According to r2SCAN+rVV10 with HSE06 band edges, Se substituting for I (Se_I) in tetragonal thulium oxide iodide in P4/nmm (remark: 4f levels left out) has a transition level above valence band (+1/0) of 0.70 eV, a transition level below conduction band (+1/0) of 3.57 eV, a transition level above valence band (0/-1) of 0.95 eV and a transition level below conduction band (0/-1) of 3.32 eV. At the HSE06 level, the Zn-Si pair (Zn_Si–Si_i) in elemental silicon (remark: Zn_Si–Si_i(+1) has rearranged away from the named sites; Zn_Si–Si_i(0) has rearranged away from the named sites) shows a transition level above valence band (+1/0) of 0.72 eV and a transition level below conduction band (+1/0) of 0.42 eV. According to r2SCAN+rVV10 with HSE06 band edges, Ni on W's site in 2H-WS2 in P63/mmc has a transition level above valence band (0/-1) of 0.70 eV, a transition level below conduction band (0/-1) of 0.88 eV, a transition level above valence band (-1/-2) of 1.30 eV and a transition level below conduction band (-1/-2) of 0.28 eV. According to DD-RSH-CAM, a vacant Ag site (Va_Ag) in monoclinic ordered AgAlSe1.5S0.5 in C2 has a transition level above valence band (0/-1) of 0.25 eV and a transition level below conduction band (0/-1) of 2.87 eV. According to HSE06, interstitial H (H_i) in B4 magnesium selenide has a transition level above valence band (+1/-1) of 2.19 eV and a transition level below conduction band (+1/-1) of 1.49 eV. According to HSE06, Cr substituting for Pd (Cr_Pd) in monoclinic PdGeO4 in C2/m (remark: further charges may be stable) has a transition level above valence band (+1/0) of 0.08 eV, a transition level below conduction band (+1/0) of 3.03 eV, a transition level above valence band (0/-1) of 1.72 eV and a transition level below conduction band (0/-1) of 1.39 eV. At the HSE06 level, antisite Cs on the Cd sublattice (Cs_Cd) in hexagonal cesium cadmium tribromide in P63/mmc (remark: further charges may be stable) shows a transition level above valence band (0/-1) of 0.63 eV and a transition level below conduction band (0/-1) of 3.49 eV. At the r2SCAN with HSE06 band edges level, C on As's site in Ti2RhIrAs2 in Pm (site 1b at 0.12 0.5 0.88) (remark: further charges may be stable) shows a transition level above valence band (+1/-1) of 0.34 eV and a transition level below conduction band (+1/-1) of 1.38 eV. At the HSE06 level, N substituting for O (N_O) in CaIrO3-type magnesium metagermanate (8f site at (0, 0.37, 0.56)) shows a transition level above valence band (+2/+1) of 1.16 eV, a transition level below conduction band (+2/+1) of 3.57 eV, a transition level above valence band (+1/0) of 1.86 eV, a transition level below conduction band (+1/0) of 2.87 eV, a transition level above valence band (0/-1) of 2.57 eV and a transition level below conduction band (0/-1) of 2.16 eV. According to HSE06, Ca on Hf's site next to Ca on Hf's site in monoclinic HfO2 in P21/c (remark: the host may rearrange around Ca_Hf–Ca_Hf(-1); the host may rearrange around Ca_Hf–Ca_Hf(-2)) has a transition level above valence band (-1/-2) of 1.10 eV and a transition level below conduction band (-1/-2) of 4.58 eV. According to HSE06, Li substituting for Ca (Li_Ca) in ilmenite-type calcium metastannate has a transition level above valence band (+1/0) of 0.75 eV, a transition level below conduction band (+1/0) of 4.05 eV, a transition level above valence band (0/-1) of 0.83 eV and a transition level below conduction band (0/-1) of 3.97 eV. At the r2SCAN with HSE06 band edges level, Te substituting for Sb (Te_Sb) in cubic Y3Cu3Sb4 in I-43d shows a transition level above valence band (+1/0) of 0.62 eV and a transition level below conduction band (+1/0) of 0.01 eV. According to r2SCAN+rVV10 with HSE06 band edges, Mn on Sn's site in MgHgSn2As4 in I-4 (site 2b at 0 0 0.5) (remark: further charges may be stable) has a transition level above valence band (0/-1) of 0.04 eV and a transition level below conduction band (0/-1) of 0.41 eV. At the HSE06 level, P on Si's site in HP2-SiS2 in P21/c (site 4e at 0.2 0.13 0.66) shows a transition level above valence band (+1/0) of 2.55 eV, a transition level below conduction band (+1/0) of 1.32 eV, a transition level above valence band (0/-1) of 2.58 eV and a transition level below conduction band (0/-1) of 1.28 eV. At the PBE0 level, the Al-Si pair (Al_Si–Si_Hf) in tetragonal hafnium(IV) silicate in I41/amd (remark: Al_Si–Si_Hf(+1) can rearrange into a lower defect; Al_Si–Si_Hf can rearrange into a lower defect; the host may rearrange around Al_Si–Si_Hf(+1); the host may rearrange around Al_Si–Si_Hf(+2)) shows a transition level above valence band (+2/+1) of 0.60 eV. According to r2SCAN+rVV10 with HSE06 band edges, F substituting for Te (F_Te) in monoclinic MgZn2Te3 in Cc (crystallographic site 4a located at 0.37, 0.41, 0.11) has a transition level above valence band (+1/-1) of 1.50 eV and a transition level below conduction band (+1/-1) of 1.09 eV. According to DD-RSH-CAM, interstitial Ti (Ti_i) in β-gallia (remark: further charges may be stable) has a transition level above valence band (+2/+1) of 5.61 eV, a transition level below conduction band (+2/+1) of 0.12 eV, a transition level above valence band (+1/0) of 5.70 eV and a transition level below conduction band (+1/0) of 0.03 eV. At the HSE06 level, Br substituting for Te (Br_Te) in trigonal BiSiTe3 in P-31m shows a transition level above valence band (+1/-1) of 0.86 eV and a transition level below conduction band (+1/-1) of 0.32 eV. According to r2SCAN, the Be-S pair (Be_C–S_C) in cubic diamond (carbon) (remark: at or just beyond a band edge in HSE06) has a transition level above valence band (+1/0) of -0.27 eV. According to HSE06, interstitial H (H_i) in monoclinic potassium hexaiodotellurate(IV) in P21/c has a transition level above valence band (+1/0) of 1.31 eV, a transition level below conduction band (+1/0) of 0.86 eV, a transition level above valence band (0/-1) of 1.52 eV and a transition level below conduction band (0/-1) of 0.65 eV. According to r2SCAN with HSE06 band edges, a native Zn interstitial (Zn_i) in cubic ordered Cd0.25Zn0.75S in P-43m (remark: further charges may be stable) has a transition level above valence band (+2/0) of 2.62 eV and a transition level below conduction band (+2/0) of 0.32 eV. At the r2SCAN with HSE06 band edges level, interstitial H (H_i) in monoclinic Li2ZnSnSe4 in Pc (remark: further charges may be stable) shows a transition level above valence band (+1/-1) of 1.67 eV and a transition level below conduction band (+1/-1) of 0.90 eV. According to HSE06, S vacancy in AgBiP2S6 in P-1 (site 2i at 0.18 0.82 0.08) has a transition level above valence band (+2/0) of 0.48 eV, a transition level below conduction band (+2/0) of 1.43 eV, a transition level above valence band (0/-2) of 1.60 eV and a transition level below conduction band (0/-2) of 0.31 eV. According to r2SCAN, As substituting for Al (As_Al) in a-Al50N50 (mean across sites) (remark: the same calculation in HSE06 failed its lab check in oxides; a learned potential made the glass) has a transition level above valence band (+2/+1) of 0.94 eV, a transition level above valence band (+1/0) of 0.76 eV, a transition level above valence band (0/-1) of 2.68 eV and a transition level above valence band (+2/0) of 0.85 eV. At the r2SCAN with HSE06 band edges level, antisite Nd on the Li sublattice (Nd_Li) in monoclinic LiTlNd2Mo4O16 in C2/c (remark: further charges may be stable; 4f levels left out) shows a transition level above valence band (+2/+1) of 3.01 eV, a transition level below conduction band (+2/+1) of 0.80 eV, a transition level above valence band (+1/0) of 3.53 eV and a transition level below conduction band (+1/0) of 0.28 eV. At the DD-RSH-CAM level, Co substituting for Li (Co_Li) in tetragonal Li2SrGeS4 in I-42m shows a transition level above valence band (+1/0) of 3.66 eV, a transition level below conduction band (+1/0) of 0.47 eV, a transition level above valence band (0/-2) of 4.11 eV and a transition level below conduction band (0/-2) of 0.02 eV. At the r2SCAN with HSE06 band edges level, a vacant Ti site (Va_Ti) in monoclinic PbTi3O7 in P21/m (2e site (0.25, 0.25, 0.66)) (remark: further charges may be stable) shows a transition level above valence band (+2/0) of 0.41 eV, a transition level below conduction band (+2/0) of 2.91 eV, a transition level above valence band (0/-2) of 0.55 eV, a transition level below conduction band (0/-2) of 2.77 eV, a transition level above valence band (-2/-4) of 0.86 eV and a transition level below conduction band (-2/-4) of 2.45 eV. According to r2SCAN+rVV10 with HSE06 band edges, a vacant O site (Va_O) in monoclinic C12H16CaK2N12O16 in C2/m (Wyckoff position 4h (0, 0.39, 0.5)) (remark: further charges may be stable) has a transition level above valence band (+2/+1) of 1.16 eV, a transition level below conduction band (+2/+1) of 5.04 eV, a transition level above valence band (+1/0) of 1.48 eV, a transition level below conduction band (+1/0) of 4.72 eV, a transition level above valence band (0/-1) of 5.60 eV and a transition level below conduction band (0/-1) of 0.60 eV. According to r2SCAN with HSE06 band edges, N substituting for S (N_S) in monoclinic RhSnS in P21/c has a transition level above valence band (+1/0) of 0.02 eV, a transition level below conduction band (+1/0) of 0.54 eV, a transition level above valence band (0/-1) of 0.14 eV and a transition level below conduction band (0/-1) of 0.42 eV. According to HSE06, a vacant Bi site (Va_Bi) in monoclinic Bi3In5S12 in C2/m (4i position, fractional coordinates 0.45, 0, 0.29) (remark: further charges may be stable) has a transition level above valence band (+1/-1) of 0.99 eV, a transition level below conduction band (+1/-1) of 1.10 eV, a transition level above valence band (-1/-3) of 0.99 eV and a transition level below conduction band (-1/-3) of 1.10 eV. At the HSE06 level, C substituting for O (C_O) in monoclinic bismuth trioxide in P21/c (4e site (0.22, 0.05, 0.34)) (remark: further charges may be stable) shows a transition level above valence band (+4/-2) of 2.23 eV and a transition level below conduction band (+4/-2) of 1.11 eV. According to HSE06, antisite Nb on the Bi sublattice (Nb_Bi) in triclinic bismuth orthoniobate in P-1 (2i position, fractional coordinates 0.22, 0.17, 0.13) has a transition level above valence band (+2/+1) of 3.00 eV, a transition level below conduction band (+2/+1) of 0.85 eV, a transition level above valence band (+1/0) of 3.23 eV and a transition level below conduction band (+1/0) of 0.61 eV.